DFT results

Crystal & Space group & Method & Electronic heat capacity coefficient γ [mJ/(mol K²)] \\
\hline
InPtPd2 & P4/mmm & PBEsol+DMFT & 5.520 \\